{"formula": "Sr2Zn2Sn3", "sg": "Cmcm", "xc": "r2SCAN", "per-atom electron population of the occupied Zn(3d) states": 10, "occupied Zn 3d band center relative to the Fermi level [eV]": -7.82, "per-atom electron population of the occupied Sn(5s) states": 1.6, "occupied Sn 5s band center relative to the Fermi level [eV]": -7.61, "per-atom electron population of the occupied Sn(5p) states": 3.6, "occupied Sn 5p band center relative to the Fermi level [eV]": -2.52}
{"formula": "Au₇Tl₂", "sg": "R3̄m", "xc": "the RPA on the volume (on r²SCAN's orbitals)", "volume in the random-phase approximation [A^3/atom]": 20.75}